Simulation summary

Calculations on intermetallic LaPb [I4_1/amd, tetragonal] with r2SCAN yield a cell volume per atom of 32.3 Å³/atom.